Simulation summary

r²SCAN+rVV10 predicts that monoclinic BaGe2P2 (No. 12) has a volume of the unit cell (Z = 2) of 232.5 Å³ and a volume per atom of 23.25 Å³. PBEsol predicts that In2Ga3As5 (C2) has a unit cell volume of 495.3 Å³ and a number of formula units Z of 2.